Computed values

Q: What does r²SCAN+rVV10 shifted to the HSE06 gap give for TlGa$_{2}$PaCl$_{8}$ (No. 10)?
A: The long-wavelength refractive index is 1.95, the ε$_{∞}$ is 3.79, the refractive index n (λ = 589 nm) is 2.06, the birefringence in the long-wavelength limit is 0.108, the birefringence Δn at 589 nm is 0.152 and the photon energy at which the direct absorption coefficient reaches 1 μm⁻¹ is 2.47 eV.

Q: What does r²SCAN+rVV10 shifted to the HSE06 gap give for chromium(III) sulfide (Cr$_{2}$S$_{3}$) (No. 166)?
A: The long-wavelength refractive index is 2.97, the ε$_{∞}$ is 8.82, the refractive index n (λ = 589 nm) is 3.50, the birefringence in the long-wavelength limit is 0.294, the birefringence Δn at 589 nm is 0.346 and the photon energy at which the direct absorption coefficient reaches 1 μm⁻¹ is 2.38 eV.

Q: What does r²SCAN shifted to the HSE06 gap give for LaMg$_{2}$CrH$_{8}$ (No. 164)?
A: The long-wavelength refractive index is 2.47, the ε$_{∞}$ is 6.12, the refractive index n (λ = 589 nm) is 2.85, the birefringence in the long-wavelength limit is 0.271, the birefringence Δn at 589 nm is 0.141 and the photon energy at which the direct absorption coefficient reaches 1 μm⁻¹ is 1.97 eV.

Q: What does r²SCAN+rVV10 shifted to the HSE06 gap give for C$_{15}$H$_{14}$BrCuN$_{3}$O$_{2}$ (No. 2)?
A: The long-wavelength refractive index is 1.71, the ε$_{∞}$ is 2.94, the refractive index n (λ = 589 nm) is 1.75, the birefringence in the long-wavelength limit is 0.241, the birefringence Δn at 589 nm is 0.266 and the Abbe number (ν$_{d}$) is 29.

Task: estimate the r²SCAN shifted to the HSE06 gap result for La$_{6}$AmO$_{12}$ (No. 148).
Answer: long-wavelength refractive index 2.10, ε$_{∞}$ 4.43, refractive index n (λ = 589 nm) 2.27, birefringence in the long-wavelength limit 0.068, birefringence Δn at 589 nm 0.136 and photon energy at which the direct absorption coefficient reaches 1 μm⁻¹ 2.18 eV

Q: What does r²SCAN+rVV10 shifted to the HSE06 gap give for C$_{12}$H$_{12}$CuN$_{8}$ (No. 2)?
A: The long-wavelength refractive index is 1.88, the ε$_{∞}$ is 3.53, the refractive index n (λ = 589 nm) is 1.96, the birefringence in the long-wavelength limit is 0.523, the birefringence Δn at 589 nm is 0.592 and the photon energy at which the direct absorption coefficient reaches 1 μm⁻¹ is 2.70 eV.

Task: estimate the r²SCAN+rVV10 shifted to the HSE06 gap result for Na$_{3}$Tl$_{3}$HgBr$_{8}$ (No. 166).
Answer: long-wavelength refractive index 1.97, ε$_{∞}$ 3.87, refractive index n (λ = 589 nm) 2.04, birefringence in the long-wavelength limit 0.070, birefringence Δn at 589 nm 0.081 and Abbe number (ν$_{d}$) 18

Task: estimate the r²SCAN+U shifted to the HSE06 gap result for Sr$_{4}$MnTaO$_{8}$ (No. 65).
Answer: long-wavelength refractive index 1.96, ε$_{∞}$ 3.83, refractive index n (λ = 589 nm) 2.01, birefringence in the long-wavelength limit 0.046, birefringence Δn at 589 nm 0.034 and photon energy at which the direct absorption coefficient reaches 1 μm⁻¹ 3.00 eV

Task: estimate the r²SCAN shifted to the HSE06 gap result for LiZnGaF₆ (P4₂nm).
Answer: long-wavelength refractive index 1.46, ε$_{∞}$ 2.12, refractive index n (λ = 589 nm) 1.46, birefringence in the long-wavelength limit 0.021, birefringence Δn at 589 nm 0.022 and Abbe number (ν$_{d}$) 100

Q: What does r²SCAN shifted to the HSE06 gap give for KBe$_{2}$PH$_{2}$ (No. 63)?
A: The long-wavelength refractive index is 2.06, the ε$_{∞}$ is 4.25, the refractive index n (λ = 589 nm) is 2.14, the birefringence in the long-wavelength limit is 0.100, the birefringence Δn at 589 nm is 0.122 and the Abbe number (ν$_{d}$) is 18.

Q: What does r²SCAN shifted to the HSE06 gap give for BaScHO$_{2}$ (No. 154)?
A: The long-wavelength refractive index is 2.02, the ε$_{∞}$ is 4.07, the refractive index n (λ = 589 nm) is 2.07, the birefringence in the long-wavelength limit is 0.036, the birefringence Δn at 589 nm is 0.041 and the Abbe number (ν$_{d}$) is 30.

Q: What does r²SCAN+rVV10 shifted to the HSE06 gap give for Pb(AsF$_{6}$)$_{2}$ (No. 115)?
A: The long-wavelength refractive index is 1.48, the ε$_{∞}$ is 2.18, the refractive index n (λ = 589 nm) is 1.49, the birefringence in the long-wavelength limit is 0.002, the birefringence Δn at 589 nm is 0.002 and the Abbe number (ν$_{d}$) is 67.